Simulation summary

[DFT (r2SCAN)] MgZnSi2As4 (space group #82): vertical energy gap from the conduction band edge to the next band up = 0.12 eV, minimum VB1–VB2 splitting over states near the VBM = 0.10 eV, effective hole mass mh* along the direction of smallest mass = 0.30 m_e, largest principal effective mass of holes = 0.49 m_e, absolute VBM offset between spin channels = 0.00 eV, VB1–VB2 splitting at the VBM = 0.18 eV